DFT results

spinel MgLu2Se4
functional: r2SCAN+rVV10
band-gap shift per unit pressure: -30.7 meV/GPa
computed derivative of the band gap with respect to ln V: 1.88 eV
computed volume deformation potential of the minimum direct band gap: 1.88 eV
bulk modulus of elasticity: 61.3 GPa

Fe4AgF14 (space group C2/c, no. 15)
functional: r2SCAN+U
V/N: 13 Å³/atom